Calculated properties

HSE06 with spin–orbit coupling gives holes in Zn5In2S8 in I-4m2 a highest power factor over relaxation time (300 K) of 17 ×10¹⁰ W/(m K² s), a highest power factor over relaxation time (600 K) of 39 ×10¹⁰ W/(m K² s) and a highest power factor over relaxation time (900 K) of 49 ×10¹⁰ W/(m K² s).